Within DFT (r2SCAN), an a-SiO2/mostly crystalline HfO2 interface with a 75/25 Na/Li mixed-oxide layer (remark: a learned potential made the glass) is found to have a threshold shift of -1.454 V, an added thickness of 1.380 Å and an energy per cation from its crystalline oxide of -1.105 eV.

Within DFT (r2SCAN), amorphous SiO2/HfO2 with an oxide layer of 50% Nd and 50% Ra (remark: a learned potential made the glass) is found to have a threshold shift of -0.868 V, an added thickness of 3.25 Å and an energy per cation from its crystalline oxide of -0.786 eV.

Within DFT (r2SCAN), an a-SiO2/mostly crystalline HfO2 interface with a 50/50 Ca/V mixed-oxide layer (remark: a learned potential made the glass) is found to have a threshold shift of -0.454 V, an added thickness of 2.824 Å and an energy per cation from its crystalline oxide of -0.613 eV.